Calculated properties

TaCo2 [Fd-3m, no. 227], +1.5% biaxial strain parallel to (001), zero out-of-plane strain by r²SCAN (remark: doubtful) -> energy relative to the unstrained cell 8.919 meV/atom, mean in-plane stress, positive in tension 7.115 GPa
ordered Sn0.5Ge0.5 [P3m1, no. 156], under biaxial strain of +1.5% in the (11-20) plane by HISS -> energy relative to the unstrained cell 6.220 meV/atom, mean in-plane stress, positive in tension 2.309 GPa